First-principles data

Calculations on YTiBO5 (space group C2/c) with DFT (r2SCAN) (remark: has imaginary modes) yield an electronic permittivity of 4.77, a refractive index of 2.18, a birefringence of 0.080, a reflectance below the gap of 0.138, an electronic polarisability of 10.9 Å³ per formula unit and a highest polar longitudinal frequency of 1009 cm-1. With HSE06, on the structure from r2SCAN+U, we obtain for Li5MnF8 (space group Cmmm) an electronic permittivity of 2.04. With r2SCAN+U and HSE06, we obtain for AgMo3O6(PO4)2 (space group P21/m) an electronic permittivity of 3.93, an ionic permittivity of 7.22, a refractive index of 1.98, a birefringence of 0.274, a reflectance below the gap of 0.109 and an electronic polarisability of 30.3 Å³ per formula unit. With hybrid DFT (HSE06), we obtain for C16H12MnN2O4 (space group P-1) an electronic permittivity of 3.18, a refractive index of 1.78, a birefringence of 0.483, a reflectance below the gap of 0.079 and an electronic polarisability of 32.9 Å³ per formula unit. With r2SCAN and PBEsol+U, we obtain for Cu4FeGe2S7 (space group C2) an electronic permittivity of 11.5, an ionic permittivity of 1.75, a refractive index of 3.39, a birefringence of 0.160, a reflectance below the gap of 0.296 and an electronic polarisability of 47.6 Å³ per formula unit. With DFT (r2SCAN), we obtain for Bi6WO12 (space group R-3) an electronic permittivity of 6.03, an ionic permittivity of 45.0, a refractive index of 2.45, a birefringence of 0.010, a reflectance below the gap of 0.177 and an electronic polarisability of 44.0 Å³ per formula unit. With hybrid DFT (HSE06), we obtain for CaFe2Sb2(PO4)6 (space group R-3) an electronic permittivity of 2.92, a refractive index of 1.71, a birefringence of 0.013, a reflectance below the gap of 0.068 and an electronic polarisability of 41.3 Å³ per formula unit. Calculations on ScInS3 (space group Cmc21) with hybrid DFT (HSE06) yield an electronic permittivity of 5.76, a refractive index of 2.40, a birefringence of 0.354, a reflectance below the gap of 0.170 and an electronic polarisability of 17.1 Å³ per formula unit. With r2SCAN and r2SCAN+rVV10, we obtain for K4ZnAs2 (space group R-3m) an electronic permittivity of 4.50, an ionic permittivity of 3.19, a refractive index of 2.12, a birefringence of 0.342, a reflectance below the gap of 0.129 and an electronic polarisability of 32.1 Å³ per formula unit. With r2SCAN+U and HSE06, we obtain for MnSnTeO6 (space group P321) an electronic permittivity of 3.82, an ionic permittivity of 6.97, a refractive index of 1.95, a birefringence of 0.077, a reflectance below the gap of 0.104 and an electronic polarisability of 12.5 Å³ per formula unit. With r2SCANh, we obtain for Bi2Ti2O7 (space group P31) an electronic permittivity of 5.96, a lowest optical vibration at Γ of 24 cm⁻¹ and a highest vibration at Γ, with the longitudinal shift of 816 cm⁻¹. With hybrid DFT (HSE06), we obtain for CaLa2HfO6 (space group R3) an electronic permittivity of 3.91, a refractive index of 1.98, a birefringence of 0.058, a reflectance below the gap of 0.108 and an electronic polarisability of 17.4 Å³ per formula unit. With hybrid DFT (HSE06), we obtain for Cs2Li2TiO4 (space group P-1) an electronic permittivity of 3.03, a refractive index of 1.74, a birefringence of 0.025, a reflectance below the gap of 0.073 and an electronic polarisability of 14.8 Å³ per formula unit. With hybrid DFT (HSE06), we obtain for cadmium(II) telluride (space group P6422) an electronic permittivity of 9.33, a refractive index of 3.05, a birefringence of 0.301, a reflectance below the gap of 0.257 and an electronic polarisability of 10.8 Å³ per formula unit. Measurements on CdTe (F-43m) find an electronic permittivity of 7.2 (optical dielectric constant) and a refractive index of 2.67 (at 2000 nm). Calculations on Ba5Ru2O10 (space group C2221) with hybrid DFT (HSE06) yield an electronic permittivity of 4.54, a refractive index of 2.13, a birefringence of 0.143, a reflectance below the gap of 0.130 and an electronic polarisability of 35.8 Å³ per formula unit. Calculations on Sr2Cu(PO4)2 (space group C2/m) with r2SCAN and HSE06 yield an electronic permittivity of 2.65, an ionic permittivity of 3.79, a refractive index of 1.63, a birefringence of 0.077, a reflectance below the gap of 0.057 and an electronic polarisability of 15.7 Å³ per formula unit. Calculations on Pr(SO4)Cl (space group P21/c) with hybrid DFT (HSE06) yield an electronic permittivity of 3.01, a refractive index of 1.74, a birefringence of 0.031, a reflectance below the gap of 0.072 and an electronic polarisability of 10.2 Å³ per formula unit. Calculations on soda ash (space group C2/m) with hybrid DFT (HSE06) yield an electronic permittivity of 2.23, a refractive index of 1.49, a birefringence of 0.141, a reflectance below the gap of 0.039 and an electronic polarisability of 4.69 Å³ per formula unit. Experiment gives it a refractive index of 1.535 (powder). Calculations on Cs3ZnH5 (space group I4/mcm) with DFT (r2SCAN) yield an electronic permittivity of 3.09, an ionic permittivity of 5.36, a refractive index of 1.76, a birefringence of 0.026, a reflectance below the gap of 0.075 and an electronic polarisability of 20.3 Å³ per formula unit. With hybrid DFT (HSE06), we obtain for YScWO6 (space group P-31c) an electronic permittivity of 4.17, a refractive index of 2.04, a birefringence of 0.166, a reflectance below the gap of 0.117 and an electronic polarisability of 14.1 Å³ per formula unit. With hybrid DFT (HSE06), we obtain for Hf3O3N2 (space group Cm) an electronic permittivity of 4.70, a refractive index of 2.17, a birefringence of 0.054, a reflectance below the gap of 0.136 and an electronic polarisability of 14.7 Å³ per formula unit. With DFT (r2SCAN), we obtain for β-silver bismuth diselenide an electronic permittivity of 18.7, an ionic permittivity of 64.9, a refractive index of 4.32, a birefringence of 0.494, a reflectance below the gap of 0.389 and an electronic polarisability of 20.3 Å³ per formula unit. With hybrid DFT (HSE06), we obtain for Ba3Bi2O8 (space group R-3m) an electronic permittivity of 3.78, a refractive index of 1.94, a birefringence of 0.060, a reflectance below the gap of 0.103 and an electronic polarisability of 27.7 Å³ per formula unit. With hybrid DFT (HSE06), we obtain for MgAlON (space group Pca21) an electronic permittivity of 3.41, a refractive index of 1.85, a birefringence of 0.064, a reflectance below the gap of 0.088 and an electronic polarisability of 4.73 Å³ per formula unit.